ZnCdMg2O4 (space group Cm) by PBEsol+D3(BJ) => unit cell volume 202.7 Å³, number of formula units Z 2
Al4CuTi (space group I4/mmm) by PBEsol => cell volume 218.6 Å³, number of formula units Z 2
MnK2F2Cl4 (space group I4/mmm) by r²SCAN => unit cell volume (Z = 2) 409.6 Å³
Zn4Ca2S5Te (space group P3) by PET-OMAD-S (machine-learned potential) => cell volume V 285.3 Å³, number of atoms in the cell 12
ScAgSe2 (space group P4/mmm) by PBE => unit cell volume (4 atoms) 86.18 Å³
AlInCaTe4 (space group P4/nbm) by r²SCAN => unit cell volume 474.0 Å³, number of formula units Z 2
Zn5S2Te3 (space group I-4m2) by PET-OMAD-S (machine-learned potential) => volume of the unit cell 484.5 Å³, number of formula units Z 2
CuAgCaCl4 (space group Pm) by r²SCAN => unit cell volume (Z = 6) 1044 Å³